Computed values

Crystal; Symmetry; System; Theory; Calculated bandgap [eV]
Mn0.15Mo0.85Te2; P6_3/mmc; randomly substituted solid solution; HSE; 0.53